When LuZnScTe4 (Imma) is calculated with r2SCAN+rVV10, the enthalpy of formation is -1.19 eV per atom.
When In2 S3 (#44) is calculated with HSE06, the magnetic moment is 0.00 μ_B/atom.
We ran r2SCAN+U on Ca1 F6 U1 (#38) (remark: the magnetic order is undecided) and found that its maximum local magnetic moment is 1.65 μB, its saturation magnetisation μ_0M_s is 0.23 T and its energy advantage of parallel spin alignment over the best alternative arrangement is 0.0 meV per magnetic atom.
When Mg1 Re4 Si2 (#136) is calculated with PBEsol, the volumetric mass density is 12.81 g cm⁻³ and the N(EF) is 0.28 per eV per atom.